Calculated properties

Hf3C2N [I4/mmm]
functional: DFT-PBEsol
volume of the conventional unit cell: 143.6 Å³
number of atoms in the cell: 12

NpTe [Fm-3m]
functional: PET-OMat-S (machine-learned potential)
unit cell volume (Z = 4): 241.7 Å³

Ti2MoC [C2/m]
functional: DFT-HSE06
unit-cell volume (Z = 2): 104.3 Å³

Fe3Zn [Fm-3m]
functional: DFT-r2SCAN
volume of the unit cell: 194.2 Å³
number of formula units Z: 4

Pb3Sc4O9 [R-3m]
functional: DFT-HSE06
cell volume (hexagonal axes, 48 atoms): 671.0 Å³

BeCdGeO4 [I-4]
functional: DFT (LDA)
conventional cell volume: 164.8 Å³
number of formula units Z: 2

ZnW6O12 [R-3]
functional: DFT-r2SCAN
unit-cell volume (hexagonal axes): 682.9 Å³
number of atoms in the cell: 57

KRbMg2Bi2 [P4mm]
functional: DFT-r2SCAN
unit-cell volume: 208.9 Å³
number of formula units Z: 1

GaIBr4Cl4 [P1]
functional: rev-vdW-DF2
volume of the conventional unit cell: 326.3 Å³
number of formula units Z: 1
volume per atom: 32.63 Å³

Ti6HfAl [P-6m2]
functional: DFT-HSE06
cell volume (Z = 1): 141.4 Å³

Fe6SnGe [P4/mmm]
functional: DFT-r2SCAN
unit cell volume: 105.2 Å³
number of formula units Z: 1

BeAg2TiS4 [I-42m]
functional: PET-OMat-S (machine-learned potential)
cell volume V (Z = 2): 327.6 Å³

InAg6Ga [P4/mmm]
functional: PET-MAD-S 1.6 (machine-learned potential)
unit-cell volume: 142.0 Å³
number of formula units Z: 1

VP2O7 [Cm]
functional: DFT-PBE
unit-cell volume: 382.8 Å³
number of atoms in the cell: 40
volume per atom: 9.570 Å³

Cs2HgTe [Fm-3m]
functional: PET-OMat-S (machine-learned potential)
volume of the conventional unit cell (Z = 4): 759.8 Å³
volume per atom: 47.49 Å³

Gd2S3-type Y2O3
functional: r²SCANh
cell volume: 254.6 Å³
number of formula units Z: 4
volume per atom: 12.73 Å³

CaRu2P2 [I4/mmm]
functional: DFT-PBEsol
volume of the unit cell: 156.8 Å³
number of atoms in the cell: 10
volume per atom: 15.68 Å³

Ba2CaNbO6 [C2/m]
functional: DFT-r2SCAN
cell volume (20 atoms): 308.0 Å³

Ge2C3 [R-3m]
functional: GFN1-xTB (tight binding)
cell volume V (hexagonal axes): 334.8 Å³
number of formula units Z: 6
volume per atom: 11.16 Å³

AgCuHgGeSe4 [Ama2]
functional: DFT-PBEsol
cell volume V (32 atoms): 784.4 Å³

LiP5 [Amm2]
functional: DFT-r2SCAN
cell volume (Z = 2): 279.0 Å³
volume per atom: 23.25 Å³

Cs2U2O7 [C2/m]
functional: DFT-r2SCAN
conventional cell volume: 437.8 Å³
number of formula units Z: 2
volume per atom: 19.90 Å³

MgTlGe [P63mc]
functional: DFT-PBEsol
volume of the conventional unit cell (Z = 2): 147.1 Å³
volume per atom: 24.52 Å³

BaMgH4 [Cmcm]
functional: rev-vdW-DF2
unit cell volume: 319.9 Å³
number of formula units Z: 4